Calculated properties

1. C₁₂H₁₄CoF₂N₂O₈ (space group C2/m): r²SCAN+rVV10 energy above hull 201 meV/atom, cohesive energy 4.85 eV/atom, density 1.92 g/cm³
2. SrRuOsO6 (space group P312), at 300 K: DFT-r2SCAN cubic forces at classical thermal displacements percent of harmonic 17, four phonon percent of heat carrying phonons scattering 5, tunnelling percent of conductivity 3
3. BaAs2 (space group Pc), holes: r²SCAN+SOC (remark: The undoped crystal's own electrons and holes change the coefficient by 10 μV/K or more up to 10¹⁹ per cm³ at 600 K and up to 10²⁰ at 900 K, and the second set's often at heavier doping and lower temperature too. Those values, of which some even have their sign reversed, hang on the gap, and on giving electrons and holes the same relaxation time. r2SCAN usually makes a gap too narrow. HSE06 gives these bands a gap of 0.82 eV) Seebeck coefficient at 300 K (doping 1e+18 per cm³) 658 μV/K, Seebeck coefficient at 300 K (doping 1e+19 per cm³) 460 μV/K, Seebeck coefficient at 300 K (doping 1e+20 per cm³) 267 μV/K, Seebeck coefficient at 300 K (doping 1e+21 per cm³) 93 μV/K
4. La4CoPd3Ge4N4 (space group I-42m): PET-OMat-S (machine-learned potential) bulk modulus 118 GPa
5. Ce₂Ir₃PdSi₄ (space group P4̄m2), at 7.5 GPa: DFT-PBEsol change in volume -3.885 %
6. β-ReCl₄ (space group P2/c): r²SCAN+rVV10 formation energy -0.9 eV/atom
7. epsilon-Ag₃Sn (space group Pmmn), ε_biax = -1% in the (001) plane: SCAN+rVV10 density of states within about 0.2 eV of the Fermi level 0.260 states/eV per atom, energy relative to the unstrained cell 1.658 meV/atom, mean in-plane stress, positive in tension -1.490 GPa
8. CaZrV2O8 (space group I-4m2), N on O's site, site 8i at 0.2 0 0.66, in the growth that favours it most: r²SCAN with HSE06 band edges (remark: further charges may be stable) formation energy with Fermi level at valence band top (charge +3) -0.36 eV, formation energy with Fermi level at valence band top (charge +2) 1.10 eV, formation energy with Fermi level at valence band top (charge +1) 2.44 eV, formation energy with Fermi level at valence band top (charge 0) 3.94 eV, formation energy with Fermi level at valence band top (charge -1) 5.88 eV
9. ZrZnGe (space group I4/mmm): DFT-r2SCAN interband ε2 (0.5 eV) 32, interband ε2 (0.75 eV) 24, interband ε2 (1 eV) 23, interband ε2 (1.25 eV) 23, interband ε2 (1.5 eV) 21, interband ε2 (2 eV) 17
10. Cs3(CO3)Cl (space group R-3c): r²SCAN+rVV10 density 4.00 g/cm³, energy above competing phases 61 meV/atom, cohesive energy 4.47 eV/atom
11. Ga₂AlN₂P (space group P3m1): DFT-HSE06 lowest optical phonon at the zone centre (negative if imaginary) 94.94 cm⁻¹
12. Co2Si-type Sr₂Ge, (101)-oriented surface, outermost layer Sr, subsurface Ge, from the bulk band edges: DFT-r2SCAN surface electron affinity 2.0 eV
13. Hf₂N (space group I4₁/amd): DFT-r2SCAN mean Bader charge (Hf) 1.06 e, mean Bader charge (N) -2.11 e
14. CoNiCu₃ (space group R3m), (112̄0)-oriented surface, 7.4 Å slab: DFT-PBEsol work function 4.5 eV
15. LiGaI₄ (space group P2₁/c): r²SCAN+rVV10 formation energy -0.8 eV/atom
16. Cu₃AsS₄ (space group P4̄3m): DFT-r2SCAN highest phonon energy 41 meV